DFT results

According to PBEsol+DMFT, trigonal PtPd₂ (P3̄m1) (biaxially strained by +3% in the (0001) plane, cell otherwise fixed) has an electronic heat capacity coefficient γ of 13.410 mJ/(mol K²).
At the PBEsol+DMFT level, tetragonal Zr₂RuPt₃Si₄ (P4̄m2) (pressurized to 5 GPa) shows an electronic heat capacity coefficient γ of 7.90 mJ/(mol K²).
In experiments on unstrained NbSe2 (P63/mmc), the Sommerfeld coefficient is 20.49 mJ/(mol K²). At the PBEsol+DMFT level, 2H-NbSe₂ (P6₃/mmc) ([11̄00]–[0001] shear strain: +4.5%) shows an electronic heat capacity coefficient γ of 8.367 mJ/(mol K²).
At the PBEsol+DMFT level, CoGaGe (P4/nmm) (+2.4% biaxial strain in the (001) plane) shows an electronic heat capacity coefficient γ of 8.244 mJ/(mol K²).
At the PBEsol+DMFT level, cubic CoNiCuAl (F4̄3m) shows an electronic heat capacity coefficient γ of 10.336 mJ/(mol K²).
According to PBEsol+DMFT, rhombohedral V₃CoNi₃Si₅ (R3m) has an electronic heat capacity coefficient γ of 23.26 mJ/(mol K²).
According to PBEsol+DMFT, Fe2CoNiB4 (Cm) has an electronic heat capacity coefficient γ of 47.096 mJ/(mol K²).
According to PBEsol+DMFT, tetragonal W₃ZrTi₂N₆ (P4/mmm) has an electronic heat capacity coefficient γ of 15.04 mJ/(mol K²).
At the PBEsol+DMFT level, NiGe (P213) shows an electronic heat capacity coefficient γ of 1.168 mJ/(mol K²).
At the PBEsol+DMFT level, tetragonal Hf₂IrRhCo₂Ga₂ (P4̄m2) shows an electronic heat capacity coefficient γ of 38.272 mJ/(mol K²).
At the PBEsol+DMFT level, a (001)-oriented surface of triclinic RuP₃ (P1̄) (3.6 Å thick layer) shows an electronic heat capacity coefficient γ of 8.148 mJ/(mol K²).
According to PBEsol+DMFT, a (001) film of Ni₄Al (with a thickness of about 7 Å) has an electronic heat capacity coefficient γ of 33.565 mJ/(mol K²).
At the PBEsol+DMFT level, Co2CuSi2 (R3m) shows an electronic heat capacity coefficient γ of 6.185 mJ/(mol K²).
According to PBEsol+DMFT, tetragonal Ni₆InAl (P4/mmm) has an electronic heat capacity coefficient γ of 44.896 mJ/(mol K²).
According to PBEsol+DMFT, tetragonal Co₆BSnPb (P4/nmm) has an electronic heat capacity coefficient γ of 43.164 mJ/(mol K²).
At the PBEsol+DMFT level, the (10-10) surface of La3IrNi2Zn3 (P-62m) (6.2 Å film) shows an electronic heat capacity coefficient γ of 15.615 mJ/(mol K²).
According to PBEsol+DMFT, a (0001)-oriented surface of hexagonal CrCo₃ (P6₃/mmc) (5.9 Å thick layer) has an electronic heat capacity coefficient γ of 26.860 mJ/(mol K²).
According to PBEsol+DMFT, a (111) film of Mn₈N (thickness ~8 Å, Fe replacing the outermost Mn atoms) has an electronic heat capacity coefficient γ of 138.42 mJ/(mol K²).
According to PBEsol+DMFT, trigonal Cu₅Co₇ (P3m1) has an electronic heat capacity coefficient γ of 128.0 mJ/(mol K²).
According to PBEsol+DMFT, monoclinic Nb₂CrFe₂Ru (C2/m) has an electronic heat capacity coefficient γ of 22.794 mJ/(mol K²).
At the PBEsol+DMFT level, trigonal W₂MoO₆ (P3̄1m) shows an electronic heat capacity coefficient γ of 15.696 mJ/(mol K²).
At the PBEsol+DMFT level, the (110) surface of Co2PtCu2 (Immm) (6.3 Å film) shows an electronic heat capacity coefficient γ of 126.70 mJ/(mol K²).
According to PBEsol+DMFT, a (100)-oriented surface of tetragonal LaRhGa (P4/nmm) (4.3 Å thick layer) has an electronic heat capacity coefficient γ of 8.403 mJ/(mol K²).
According to PBEsol+DMFT, orthorhombic NiPt₃Ge₂ (Pmc2₁) has an electronic heat capacity coefficient γ of 4.788 mJ/(mol K²).